Simulation summary

KTe₆Tl₃U₂ (C2/m)
functional: r2SCAN+rVV10
nearest neighbours (U–Te): 2.91 Å
nearest neighbours (Tl–Te): 3.31 Å
nearest neighbours (K–Te): 3.38 Å

La2NiIr3Si4 (P-4m2)
functional: DFT-r2SCAN
nearest neighbours (Ir–Si): 2.44 Å
nearest neighbours (Ni–Si): 2.44 Å
nearest neighbours (La–Ir): 3.20 Å

zinc-blende BePo (F4̄3m)
functional: DFT-r2SCAN
nearest neighbours (Be–Po): 2.54 Å

ScCu2Ga2 (P4/nmm)
functional: DFT-r2SCAN
nearest neighbours (Cu–Ga): 2.30 Å
nearest neighbours (Sc–Cu): 2.96 Å

Al₂Co₂IrPtTi₂ (P4̄m2)
functional: DFT-r2SCAN
nearest neighbours (Ti–Co): 2.59 Å
nearest neighbours (Ti–Ir): 2.59 Å
nearest neighbours (Co–Al): 2.61 Å
nearest neighbours (Pt–Al): 2.62 Å

Sc6Rh2Au (Immm)
functional: DFT-r2SCAN
nearest neighbours (Sc–Rh): 2.56 Å
nearest neighbours (Sc–Au): 2.88 Å

GeI₆PbRb₂ (Fm3̄m)
functional: r2SCAN+rVV10
nearest neighbours (Ge–I): 2.93 Å
nearest neighbours (Pb–I): 3.12 Å
nearest neighbours (Rb–I): 4.28 Å

NaNpO₈SW (C2)
functional: r2SCAN+U
nearest neighbours (S–O): 1.49 Å
nearest neighbours (W–O): 1.78 Å
nearest neighbours (Np–O): 2.40 Å
nearest neighbours (Na–O): 2.45 Å

ZnAu2O4 (I41/amd)
functional: DFT-r2SCAN
nearest neighbours (Zn–O): 1.95 Å
nearest neighbours (Au–O): 2.00 Å

AlY₂Zn (P4/mmm)
functional: DFT-r2SCAN
nearest neighbours (Y–Zn): 3.08 Å
nearest neighbours (Y–Al): 3.13 Å

Cl₅LaZn (C2/c)
functional: r2SCAN+rVV10
nearest neighbours (Zn–Cl): 2.26 Å
nearest neighbours (La–Cl): 2.77 Å

CsMnO₄ (Pnma)
functional: DFT-r2SCAN
nearest neighbours (Mn–O): 1.59 Å
nearest neighbours (Cs–O): 3.10 Å

AuMg₈Rh₂ (C2/m)
functional: DFT-r2SCAN
nearest neighbours (Mg–Rh): 2.65 Å
nearest neighbours (Mg–Au): 2.78 Å

La8RhIrPt2 (P2/m)
functional: DFT-r2SCAN
nearest neighbours (La–Ir): 2.85 Å
nearest neighbours (La–Rh): 2.85 Å
nearest neighbours (La–Pt): 2.89 Å

AgCl₃Co (C2/c)
functional: r2SCAN+U+rVV10
nearest neighbours (Co–Cl): 2.25 Å
nearest neighbours (Ag–Cl): 2.62 Å

K₃MgNp₂O₉ (P3̄m1)
functional: DFT-r2SCAN
nearest neighbours (Np–O): 1.97 Å
nearest neighbours (Mg–O): 2.14 Å
nearest neighbours (K–O): 2.88 Å

Ca2Au4Ga3Al (P-4m2)
functional: DFT-r2SCAN
nearest neighbours (Au–Ga): 2.52 Å
nearest neighbours (Au–Al): 2.59 Å
nearest neighbours (Ca–Ga): 3.31 Å

Zr3Mo (P4/mmm)
functional: DFT-r2SCAN
nearest neighbours (Zr–Mo): 2.87 Å
nearest neighbours (Zr–Zr): 3.16 Å

O₈SnW₂ (P2/c)
functional: DFT-r2SCAN
nearest neighbours (W–O): 1.77 Å
nearest neighbours (Sn–O): 2.03 Å

In₂LaPtRh (P4/nmm)
functional: DFT-r2SCAN
nearest neighbours (Pt–In): 2.62 Å
nearest neighbours (Rh–In): 2.62 Å
nearest neighbours (La–Rh): 3.39 Å

Mo₄Ta₃ (R3̄m)
functional: DFT-r2SCAN
nearest neighbours (Mo–Mo): 2.71 Å
nearest neighbours (Ta–Mo): 2.74 Å

KNaCo2Br8 (P1)
functional: r2SCAN+U+rVV10
nearest neighbours (Co–Br): 2.31 Å
nearest neighbours (Na–Br): 2.94 Å
nearest neighbours (K–Br): 3.57 Å

Na₂PmPuTe₄ (P2/m)
functional: r2SCAN+rVV10
nearest neighbours (Pu–Te): 3.14 Å
nearest neighbours (Pm–Te): 3.15 Å
nearest neighbours (Na–Te): 3.23 Å

MgPdSr (P4/nmm)
functional: DFT-r2SCAN
nearest neighbours (Mg–Pd): 2.75 Å
nearest neighbours (Sr–Pd): 3.29 Å